| formula | space group | method | Sc 3d electron count per atom (filled states) | centre of gravity of the occupied Sc 3d states with respect to the Fermi energy [eV] | Cr 3d electron count per atom (filled states) | centre of gravity of the occupied Cr 3d states with respect to the Fermi energy [eV] | Pd 4d electron count per atom (filled states) | centre of gravity of the occupied Pd 4d states with respect to the Fermi energy [eV] |
|---|---|---|---|---|---|---|---|---|
| ScCr$_{2}$Pd$_{9}$ | #123 | DFT-r2SCAN | 1.7 | -2.74 | 4.8 | -1.79 | 9.3 | -2.79 |